Calculated properties

ZnAl3ON3 (P3m1, #156), temperature: 300, grain: 20
functional: DFT (r2SCAN)
mean lattice thermal conductivity with one isotope of each element at 300 K by the Boltzmann equation in r2SCAN: 68.98 W/(m K)
share of the heat-carrying phonons' scattering that is by four-phonon collisions at 300 K by the Boltzmann equation in r2SCAN: 4.0 %
free path beyond which half of the heat is carried at 300 K by the Boltzmann equation in r2SCAN: 124.4 nm